Simulation summary

GaHfBO₅ (P-1); r2SCAN; net moment: 0.00 μB per formula unit
Ti2CoAl3 (P63/mmc); PBEsol; net moment: 1.69 μB per formula unit